Compound	Symmetry	Functional	Result
SbSc6Te2	#62	r2SCAN	elastic constant C11 122 GPa; elastic constant C12 55.1 GPa; elastic constant C13 44.0 GPa; elastic constant C22 108 GPa; elastic constant C23 47.5 GPa; elastic constant C33 138 GPa
Al3Ga4Zn4	#2	r2SCAN	elastic constant C45 -0.3 GPa; elastic constant C46 0.3 GPa; elastic constant C56 1.1 GPa
MnN3Sr3	#176	r2SCAN	elastic constant C11 98.3 GPa; elastic constant C12 30.7 GPa; elastic constant C13 43.5 GPa; elastic constant C33 139 GPa; elastic constant C44 37.6 GPa
MgMnO6Y2	#14	r2SCAN+U	elastic constant C11 305 GPa; elastic constant C12 132 GPa; elastic constant C13 111 GPa; elastic constant C22 295 GPa; elastic constant C23 118 GPa; elastic constant C33 304 GPa
Sc3Cu3Bi4	I-43d	r2SCAN	elastic constant C11 135 GPa; elastic constant C12 47.8 GPa; elastic constant C44 35.9 GPa
ZnMo2O7	P21	r2SCAN	elastic constant C44 18.7 GPa; elastic constant C55 15.1 GPa; elastic constant C66 10.4 GPa; elastic constant C15 9.1 GPa; elastic constant C25 -1.2 GPa; elastic constant C35 11.5 GPa
Hf2MoO6	#2	r2SCAN+U	elastic constant C44 152 GPa; elastic constant C55 112 GPa; elastic constant C66 150 GPa; elastic constant C14 -3.8 GPa; elastic constant C15 1.0 GPa; elastic constant C16 -7.4 GPa
Nd2Te5	Cmcm	r2SCAN+rVV10	elastic constant C11 99.6 GPa; elastic constant C12 17.2 GPa; elastic constant C13 61.0 GPa; elastic constant C22 69.6 GPa; elastic constant C23 17.8 GPa; elastic constant C33 98.7 GPa
AsMnNi	#62	r2SCAN	elastic constant C44 37.4 GPa; elastic constant C55 48.7 GPa; elastic constant C66 22.8 GPa
Ag3Al2La	#65	r2SCAN	elastic constant C11 155 GPa; elastic constant C12 59.7 GPa; elastic constant C13 48.6 GPa; elastic constant C22 137 GPa; elastic constant C23 66.9 GPa; elastic constant C33 173 GPa
BiInMg2O6	#146	r2SCAN	elastic constant C11 266 GPa; elastic constant C12 110 GPa; elastic constant C13 87.7 GPa; elastic constant C33 229 GPa; elastic constant C44 78.8 GPa; elastic constant C14 3.9 GPa
MnNb5	#123	r2SCAN	elastic constant C11 199 GPa; elastic constant C12 108 GPa; elastic constant C13 116 GPa; elastic constant C33 223 GPa; elastic constant C44 19.9 GPa; elastic constant C66 14.8 GPa
Te6V2W	#12	r2SCAN+rVV10	elastic constant C44 27.4 GPa; elastic constant C55 21.8 GPa; elastic constant C66 20.8 GPa; elastic constant C15 6.4 GPa; elastic constant C25 -1.6 GPa; elastic constant C35 12.5 GPa
kukharenkoite Ba2C3CeFO9	-	r2SCAN+U	elastic constant C11 139 GPa; elastic constant C12 36.0 GPa; elastic constant C13 48.2 GPa; elastic constant C22 145 GPa; elastic constant C23 51.9 GPa; elastic constant C33 98.8 GPa
Sc5Ir4Cu	P4/mmm	r2SCAN	elastic constant C11 264 GPa; elastic constant C12 96.1 GPa; elastic constant C13 108 GPa; elastic constant C33 231 GPa; elastic constant C44 79.8 GPa; elastic constant C66 73.4 GPa
B2O5Pb2	#1	r2SCAN	elastic constant C44 43.6 GPa; elastic constant C55 34.5 GPa; elastic constant C66 19.6 GPa; elastic constant C14 -0.1 GPa; elastic constant C15 -4.3 GPa; elastic constant C16 -4.3 GPa